With r2SCAN+U, we obtain for CrTiO4(SO4) [P3] a density of 2.90 g cm⁻³ and an E_hull (compound itself excluded from the hull) of 35 meV atom⁻¹.
Calculations on Nb5Ga3 [I4/mcm] with r²SCAN yield a density of 8.32 g cm⁻³, an E_hull (compound itself excluded from the hull) of 10 meV atom⁻¹, an atomisation energy per atom of 5.50 eV/atom and a DOS at the Fermi level of 0.52 per eV per atom.
Calculations on amorphous Sb37Te63 with r2SCAN+rVV10 (remark: a learned potential made the glass) yield a density of 5.899 g cm⁻³, an E of 21.776 GPa, an average CN of 2.639, an average bond length d_avg of 2.899 angstrom and an energy of formation ΔEf of 0.002 eV/atom.
With r²SCAN, we obtain for In3GaBN5 [R3m] a density of 6.380 g cm⁻³, a mean nearest-neighbor separation of 1.927 angstrom, a unit cell dimension a of 3.307 angstrom, a c lattice constant of 40.80 angstrom and a mean distance between the N site and its first-shell neighbors of 2.040 angstrom.
With GGA-PBEsol, we obtain for hexagonal BaNb6S8 [P-6, hexagonal] a density of 5.95 g cm⁻³ and a DOS at the Fermi level of 0.22 per eV per atom.
With r²SCAN, we obtain for rhombohedral La2ZnTiO6 (lanthanum zinc titanate) [R-3, rhombohedral] a density of 6.59 g cm⁻³.
Calculations on melt-quenched amorphous tantalum hafnium yttrium oxide (Hf/(Ta+Hf+Y) = 0.32, Y/(Ta+Hf+Y) = 0.24) with r2SCAN+rVV10 (remark: a learned potential made the glass) yield a density of 7.95 g cm⁻³.
Calculations on BiCrBPTe6 [P1] with r²SCAN yield a density of 5.78 g cm⁻³, an E_hull (compound itself excluded from the hull) of 85 meV atom⁻¹ and an atomisation energy per atom of 3.09 eV/atom.
Calculations on monoclinic Ca12Mg6Sb4As2S9 [C2/m, monoclinic] with r2SCAN+rVV10 yield a density of 3.18 g cm⁻³, an E_hull (compound itself excluded from the hull) of 79 meV atom⁻¹ and an atomisation energy per atom of 4.22 eV/atom.
With r2SCAN+rVV10, we obtain for alpha-LiBi a density of 7.60 g cm⁻³, an E_hull (compound itself excluded from the hull) of 12 meV atom⁻¹, an atomisation energy per atom of 2.49 eV/atom and a DOS at the Fermi level of 0.31 per eV per atom. In experiments on it, the density is 7.43 g/cm³ (tetragonal, X-ray).
With r²SCAN, we obtain for Ti6PdGaN2 [Fm-3m] a density of 5.95 g cm⁻³.
Calculations on orthorhombic CaW2O2(PO4)2 [Fddd, orthorhombic] with r2SCAN+U yield a density of 5.81 g cm⁻³.